When Co2MnO6H in Pnma is calculated with r2SCAN, the unit cell volume is 324.8 Å³ and the number of formula units Z is 4. We ran revPBE on B3 BeSe and found that its unit cell volume is 141.7 Å³, its number of atoms in the cell is 8 and its volume per atom is 17.71 Å³. We ran SevenNet-l3i5+D3(BJ) (machine-learned potential) on LuGa2AlS6 (lutetium gallium aluminum sulfide) in R3 and found that its unit cell volume (hexagonal axes, 30 atoms) is 571.0 Å³. When intermetallic CaMg2Hg2 in I4/mmm is calculated with PET-MAD-S 1.6 (machine-learned potential), the unit cell volume is 248.0 Å³, the number of atoms in the cell is 10 and the volume per atom is 24.80 Å³. When Sr2Ca3Bi2O2 (strontium calcium bismuth oxide) in P-4m2 is calculated with optB86b-vdW, the unit cell volume is 232.9 Å³ and the number of formula units Z is 1. We ran r2SCAN on AuCuS in Cmcm and found that its unit cell volume is 222.5 Å³ and its number of formula units Z is 4. When Ca2Ba3Ge2N6 in C2/m is calculated with r2SCAN, the unit cell volume (52 atoms) is 936.0 Å³ and the volume per atom is 18.00 Å³. When PbZn3SSe3 in Pmm2 is calculated with PET-OMat-S (machine-learned potential), the unit cell volume is 208.8 Å³ and the number of atoms in the cell is 8. We ran MACE-MPA-0 (machine-learned potential) on B20 CoGe and found that its unit cell volume (Z = 4) is 99.14 Å³. When V4ZnC3 (vanadium zinc carbide) in P63/mmc is calculated with r2SCAN, the unit cell volume is 165.6 Å³, the number of formula units Z is 2 and the volume per atom is 10.35 Å³. When Ta2PdS6 (tantalum palladium sulfide) in C2/m is calculated with rev-vdW-DF2, the unit cell volume is 347.5 Å³, the number of atoms in the cell is 18 and the volume per atom is 19.30 Å³. We ran r2SCAN+rVV10 on CsMnP (cesium manganese phosphide) in P4/nmm and found that its unit cell volume (6 atoms) is 157.9 Å³.